Cs$_{3}$Er$_{2}$Br$_{9}$ (#167) was studied in r2SCAN+rVV10, where its specific heat at constant volume at 298 K equals 0.236 J/(g K). Within DFT-r2SCAN, ErPO4 (I41/amd) is found to have a specific heat at constant volume at 298 K of 0.376 J/(g K). CaNi$_{3}$(CO$_{3}$)$_{4}$ (#155) was studied in r2SCAN+U, where its specific heat at constant volume at 298 K equals 0.674 J/(g K). Within DFT-r2SCAN, NaGdMgWO$_{6}$ (#4) is found to have a specific heat at constant volume at 298 K of 0.397 J/(g K).